DFT results

With DFT-r2SCAN, we obtain for the (21-34) surface of La3RhO6 (R-3) (ending in La3RhO6 over La3RhO6) a calculated surface band gap of 0.28 eV.
Calculations on the (100) surface of Ga4AsP3 (P-43m) (ending in half a plane of AsP over 2 Ga) with DFT-r2SCAN yield a calculated surface band gap of 1.32 eV.